Calculated properties

r2SCAN run on La2Rh4CuNiB2 (I4/mmm) finished: mean density of states in a window of roughly ±0.2 eV centred on E_F = 0.466 states/eV per atom
r²SCAN+SOC run on YFe2GeSi (#107), (001) in-plane biaxial strain of -0.75% finished: mean density of states in a window of roughly ±0.2 eV centred on E_F = 0.887 states/eV per atom